Calculated properties

wurtzite MgTe (P63mc, No. 186), V_Te defect | r2SCAN+rVV10 with HSE06 band edges (remark: further charges may be stable) | transition level above valence band (+2/0): 1.68 eV | transition level below conduction band (+2/0): 1.69 eV | transition level above valence band (0/-1): 2.83 eV | transition level below conduction band (0/-1): 0.54 eV
AlGaSrS4 (P4/nbm, No. 125), Ga_Sr defect | r2SCAN with HSE06 band edges (remark: further charges may be stable) | transition level above valence band (+1/-1): 1.40 eV | transition level below conduction band (+1/-1): 2.34 eV
15R-SiC, Ni_Si defect, crystallographic site 3a located at 0, 0, 0 | HSE | transition level above valence band (+1/0): 0.42 eV | transition level below conduction band (+1/0): 2.43 eV | transition level above valence band (0/-1): 0.96 eV | transition level below conduction band (0/-1): 1.89 eV | transition level above valence band (-1/-2): 2.36 eV | transition level below conduction band (-1/-2): 0.50 eV
beta-Si3N4, nearest-neighbor O_i–B_Si pair | r²SCAN (remark: the host may rearrange around B_Si–O_i(-3); B_Si–O_i can rearrange into a lower defect) | transition level above valence band (-1/-3): 2.36 eV
Sc2Se2S (C2/m, No. 12), V_Sc defect, Wyck. 2d, x/a = 0, y/b = 0.5, z/c = 0.5 | HSE | transition level above valence band (+1/-1): 0.38 eV | transition level below conduction band (+1/-1): 1.15 eV | transition level above valence band (-1/-3): 0.41 eV | transition level below conduction band (-1/-3): 1.12 eV
minrecordite (CaZnC2O6), V_O defect | HSE (remark: further charges may be stable) | transition level above valence band (+2/0): 2.43 eV | transition level below conduction band (+2/0): 3.75 eV | transition level above valence band (0/-1): 5.23 eV | transition level below conduction band (0/-1): 0.95 eV
a-O60La20Al20, Cl_O defect, site-averaged | r²SCAN (remark: the same calculation in HSE06 failed its lab check; a learned potential made the glass) | transition level above valence band (+1/0): 3.86 eV | transition level above valence band (0/-1): 3.83 eV | transition level above valence band (+1/-1): 3.84 eV
2H-WS2 (P63/mmc, No. 194), nearest-neighbor V_S–N_S pair | r²SCAN | transition level above valence band (+1/0): 0.17 eV | transition level above valence band (0/-1): 0.29 eV
Zn2TeSe (P3m1, No. 156), Te_i defect | HSE (remark: further charges may be stable) | transition level above valence band (+2/0): 0.11 eV | transition level below conduction band (+2/0): 1.39 eV
Mg2SiO4 (Cmc21, No. 36), V_O defect, crystallographic site 4a located at 0, 0.29, 0.64 | DD-RSH-CAM (remark: further charges may be stable) | transition level above valence band (+2/+1): 5.22 eV | transition level below conduction band (+2/+1): 3.49 eV | transition level above valence band (+1/0): 5.41 eV | transition level below conduction band (+1/0): 3.29 eV
Ga2Te5 (Cc, No. 9), V_Te defect, crystallographic site 4a located at 0.0, 0.24, 0.73 | DD-RSH-CAM (remark: further charges may be stable) | transition level above valence band (+2/0): 0.07 eV | transition level below conduction band (+2/0): 1.21 eV
Y2Te3 (R-3m, No. 166), Y_i defect | HSE (remark: further charges may be stable) | transition level above valence band (+3/+2): 0.69 eV | transition level below conduction band (+3/+2): 0.82 eV | transition level above valence band (+2/+1): 1.06 eV | transition level below conduction band (+2/+1): 0.45 eV